## Pd$_2$RhAl$_3$ [P$\bar{3}$m1]
GGA-PBEsol results
isotropically averaged linear thermal expansion coefficient (TEC) at 300 K: 11.98 10⁻⁶/K
Gruneisen gamma at 300 K: 2.363
C$_p$(300 K): 142.86 J/(mol K)
third-law entropy at 298.15 K: 188.40 J/(mol K)

## chalcopyrite CuBSe$_2$ [I$\bar{4}$2d]
r²SCAN results
isotropically averaged linear thermal expansion coefficient (TEC) at 300 K: 8.926 10⁻⁶/K
Gruneisen gamma at 300 K: 1.256
C$_p$(300 K): 85.92 J/(mol K)
third-law entropy at 298.15 K: 108.40 J/(mol K)

## inverse perovskite Sr$_3$SnO
GGA-PBEsol results
isotropically averaged linear thermal expansion coefficient (TEC) at 300 K: 15.21 10⁻⁶/K
Gruneisen gamma at 300 K: 1.492
C$_p$(300 K): 121.15 J/(mol K)
third-law entropy at 298.15 K: 195.00 J/(mol K)

## Ca$_3$CdF$_8$ [Pm$\bar{3}$m]
PET-OMAD-S (machine-learned potential) results
isotropically averaged linear thermal expansion coefficient (TEC) at 300 K: 19.22 10⁻⁶/K
Gruneisen gamma at 300 K: 1.916
C$_p$(300 K): 274.3 J/(mol K)
third-law entropy at 298.15 K: 295.1 J/(mol K)

## Ti$_4$NiPt$_3$Ge$_4$ [P$\bar{4}$3m]
PET-OMAD-S (machine-learned potential) results
isotropically averaged linear thermal expansion coefficient (TEC) at 300 K: 8.023 10⁻⁶/K
Gruneisen gamma at 300 K: 1.633
C$_p$(300 K): 279.5 J/(mol K)
third-law entropy at 298.15 K: 356.6 J/(mol K)

## LuAsO4 [I41/amd]
GGA-PBEsol results
isotropically averaged linear thermal expansion coefficient (TEC) at 300 K: 3.840 10⁻⁶/K
Gruneisen gamma at 300 K: 0.673
C$_p$(300 K): 111.90 J/(mol K)
third-law entropy at 298.15 K: 120.60 J/(mol K)

## rocksalt LaSe
DFT-LDA results
isotropically averaged linear thermal expansion coefficient (TEC) at 300 K: 9.684 10⁻⁶/K
Gruneisen gamma at 300 K: 1.590
C$_p$(300 K): 49.60 J/(mol K)
third-law entropy at 298.15 K: 78.86 J/(mol K)
observed: heat capacity = 11.757 cal/(mol K) (298 K), standard entropy = 19.4 cal/(mol K) (298 K)

## AgGaO$_2$ [C2/m]
GGA-PBEsol results
isotropically averaged linear thermal expansion coefficient (TEC) at 300 K: 7.499 10⁻⁶/K
Gruneisen gamma at 300 K: 1.224
C$_p$(300 K): 80.60 J/(mol K)
third-law entropy at 298.15 K: 90.72 J/(mol K)

## HfZr3C4 [Pm-3m]
PET-OMAD-S (machine-learned potential) results
isotropically averaged linear thermal expansion coefficient (TEC) at 300 K: 4.615 10⁻⁶/K
Gruneisen gamma at 300 K: 1.246
C$_p$(300 K): 153.28 J/(mol K)
third-law entropy at 298.15 K: 145.04 J/(mol K)

## ordered PtSe$_{0.75}$S$_{0.25}$ [I$\bar{4}$2m]
GGA-PBEsol results
isotropically averaged linear thermal expansion coefficient (TEC) at 300 K: 2.692 10⁻⁶/K
Gruneisen gamma at 300 K: 0.502
C$_p$(300 K): 45.94 J/(mol K)
third-law entropy at 298.15 K: 67.30 J/(mol K)

## chalcopyrite AgGaS$_2$
r²SCAN results
isotropically averaged linear thermal expansion coefficient (TEC) at 300 K: 6.419 10⁻⁶/K
Gruneisen gamma at 300 K: 0.767
C$_p$(300 K): 91.28 J/(mol K)
third-law entropy at 298.15 K: 137.36 J/(mol K)
observed: linear thermal expansion coefficient = 3.33 10⁻⁶/K (chalcopyrite, 301 K, average over axes, X-ray powder diffraction), heat capacity = 97.6 J/(mol K) (292 K), standard entropy = 145.1 J/(mol K) (298 K, EMF)

## rocksalt CdO
PET-OMAD-S (machine-learned potential) results
isotropically averaged linear thermal expansion coefficient (TEC) at 300 K: 12.70 10⁻⁶/K
Gruneisen gamma at 300 K: 1.839
C$_p$(300 K): 45.68 J/(mol K)
third-law entropy at 298.15 K: 57.96 J/(mol K)
observed: linear thermal expansion coefficient = 13.4 10⁻⁶/K (NaCl type, mean coefficient on heating, labelled alpha-1000), heat capacity = 43.43 J/(mol K) (B1, 298 K), standard entropy = 55 J/(mol K) (298 K)

## ordered CdAs$_{0.25}$P$_{1.75}$ [P2]
GGA-PBEsol results
isotropically averaged linear thermal expansion coefficient (TEC) at 300 K: 7.616 10⁻⁶/K
Gruneisen gamma at 300 K: 0.701
C$_p$(300 K): 67.11 J/(mol K)
third-law entropy at 298.15 K: 94.23 J/(mol K)

## CaH$_2$ [Fm$\bar{3}$m]
r²SCAN results
isotropically averaged linear thermal expansion coefficient (TEC) at 300 K: 12.79 10⁻⁶/K
Gruneisen gamma at 300 K: 1.111
C$_p$(300 K): 38.46 J/(mol K)
third-law entropy at 298.15 K: 35.22 J/(mol K)
observed: CaH2 (Pnma): heat capacity = 41 J/(mol K) (single crystal, 298 K); CaH2 (orthorhombic, Pnma): standard entropy = 42 J/(mol K) (298 K)

## YScPt$_2$Sb$_2$ [P$\bar{4}$m2]
PET-OMAD-S (machine-learned potential) results
isotropically averaged linear thermal expansion coefficient (TEC) at 300 K: 10.25 10⁻⁶/K
Gruneisen gamma at 300 K: 1.921
C$_p$(300 K): 145.68 J/(mol K)
third-law entropy at 298.15 K: 221.88 J/(mol K)

## CsCl-type MgSc
r²SCAN results
isotropically averaged linear thermal expansion coefficient (TEC) at 300 K: 12.85 10⁻⁶/K
Gruneisen gamma at 300 K: 1.185
C$_p$(300 K): 48.58 J/(mol K)
third-law entropy at 298.15 K: 62.14 J/(mol K)